trigonal Sc$_9$Ga$_3$O$_2$ in P$\bar{3}$m1, no. 164 / r²SCAN / magnetic moment 0.25 μB per atom
tetragonal K$_2$HgGeSe$_4$ in I$\bar{4}$2m, no. 121 / r²SCAN / magnetic moment 0.00 μB per atom